First-principles data

Cu2HgSnTe2Se2 [C2], Cu vacancy by HSE -> (0/-) acceptor level above the valence band 0.04 eV, (0/-) acceptor level below the conduction band 0.33 eV